First-principles data

Formula, Space group, System, Theory, DFT-RPBE adsorption energy E_ads of N [eV]
Co4GeB, "Pnma, orthorhombic", (001) slab, RPBE, -0.25
Th4Ge3Bi, "I4/mmm, tetragonal", (100) slab, RPBE, -0.82